Calculated properties

NaTl (Cmcm) by DFT-r2SCAN -> permittivity at 633 nm (ε1) -13, permittivity at 633 nm (ε2) 6.8
stannite-type CuInS4Zn2, substitutional iron impurity at the indium site by r2SCAN, against HSE06's band edges -> defect's acceptor level, above the valence-band top 1.32 eV, defect's deepest level, from the nearer band edge 0.72 eV, peak of the defect's emission 1.15 eV, defect's classical barrier to capture 1.93 eV
Al2GeMgN4 (I-42m, no. 121) by DFT-HSE06 -> calculated least direct gap 4.74 eV, calculated band gap with spin-orbit coupling 4.73 eV
Cu8Mg3Y (R3m, no. 160) by DFT-r2SCAN (remark: metallic, and in good metals electrons carry most of the heat) -> bulk over shear modulus 2.73, longitudinal sound speed 4.91 km/s, transverse sound speed 2.44 km/s, mean sound speed 2.73 km/s, Debye temperature 332 K, minimum lattice thermal conductivity 0.91 W/(m K)
TiO(SO4)·H2O (P-1, no. 2) by G0W0 from r2SCAN -> least direct gap by G0W0 from r2SCAN 5.77 eV, excess of the least direct gap over the band gap by G0W0 from r2SCAN 0.20 eV
Cu2Ti (P6/mmm, no. 191), substitutional zirconium impurity at the titanium site, sublattice concentration 1/9 by PET-OMAD-S (machine-learned potential) -> substitution energy 0.00 eV
RuSiY (Pnma, no. 62) by DFT-r2SCAN -> phonon-limited resistivity at 300 K 71.0 μΩ cm
Mg2ZnO3 (P-3m1), O vacancy, site 2d at 1/3 2/3 0.83 by r2SCAN with HSE06 band edges (remark: further charges may be stable) -> zero phonon line (hole capture at charge +1) 2.66 eV, relaxation energy (hole capture at charge +1) 1.04 eV, mean phonon energy (hole capture at charge +1) 55 meV, lower bound on the Huang Rhys factor (hole capture at charge +1) 19.0, classical barrier to nonradiative capture (hole capture at charge +1) 0.63 eV, emission peak if radiative (hole capture at charge +1) 1.62 eV
K2MoCl6 (C2/m) by r2SCAN+U+rVV10 -> mean spins with what they induce (Mo) 2 μB
Ag3Mg2Zn3 (Pmmm, no. 47) by DFT-r2SCAN -> reflectance (450 nm) 72 %, reflectance (550 nm) 78 %, reflectance (633 nm) 79 %, reflectance (650 nm) 78 %
Rh4Zn3Sn (I4/mmm) by DFT-HSE06 -> formation energy -0.68 eV per atom
La2PdSi3 (Fmmm, no. 69) by DFT-r2SCAN (remark: metallic, and in good metals electrons carry most of the heat) -> bulk over shear modulus 1.62, longitudinal sound speed 5.45 km/s, transverse sound speed 3.17 km/s, mean sound speed 3.52 km/s, Debye temperature 374 K, minimum lattice thermal conductivity 0.83 W/(m K)
AlNiZr (P-62m, no. 189) by DFT-r2SCAN -> resistivity times mean free path along worst axis 131 ×10⁻¹⁶ Ω m²
NdSe2Tl (R-3m, no. 166) by r2SCAN+rVV10 -> electron density of states mass 2.4 m_e, effective density of conduction states at 300 K 9.4e+19 per cm³, distance to the next conduction band 0.55 eV, hole mass 0.29 m_e, hole density of states mass 0.29 m_e, effective density of valence states at 300 K 3.9e+18 per cm³
BaLaS6Sb2 (P2_1/c, no. 14) by r2SCAN+rVV10 -> volume 25.6 Å³ per atom
B2Nb5Sb (I4/mcm, no. 140) by DFT-r2SCAN -> reflectance (450 nm) 46 %, reflectance (550 nm) 52 %, reflectance (633 nm) 53 %, reflectance (650 nm) 53 %
PKU-5 (Al4B6O15) by Boltzmann equation in r2SCAN -> share of the lattice thermal conductivity that is tunnelling between modes at 300 K by the Boltzmann equation in r2SCAN 3.03 %, ratio of the best direction's lattice thermal conductivity to the worst's at 300 K by the Boltzmann equation in r2SCAN 2.25, lattice thermal conductivity in its worst direction at 300 K by the Boltzmann equation in r2SCAN 10.62 W/(m K), mean width of the phonons, as a share of their frequency, at 300 K by the Boltzmann equation in r2SCAN 0.81 %, mean lattice thermal conductivity in r2SCAN at 300 K 15.04 W/(m K)
AgBC4P4 (P-43m, no. 215) by r2SCAN+D4 (remark: doubtful) -> hole mass (harmonic mean over directions) 1.333 m_e
Si3N4 (P63/m), Ag migration by the interstitial mechanism, β-phase, charge +1 by DFT-r2SCAN -> migration barrier (along [0 0 1]) 0.07 eV
Hf3Si (Pmmn, no. 59), at the lattice parameters of Ti3Si by DFT-r2SCAN -> calculated band gap 0.00 eV
As3Ge2Mg2P (C2, no. 5), temperature: 600 K by DFT-r2SCAN -> frequency below which heat is carried in 100 nm grains (50%) 60 cm-1, frequency below which heat is carried in 100 nm grains (90%) 133 cm-1
CrMnNb2 (P4/mmm, no. 123) by DFT-r2SCAN -> mean Bader basin volume (Nb) 15.0 Å³, mean Bader basin volume (Cr) 13.5 Å³, mean Bader basin volume (Mn) 14.6 Å³
Ba2Zn4InAl3 (P-4m2) by DFT-r2SCAN -> bulk modulus 51 GPa
Ca4Ru6O19 (I23), neutral O vacancy, site 2a at 0 0 0, O-rich by DFT-r2SCAN -> unrelaxed formation energy 5.44 eV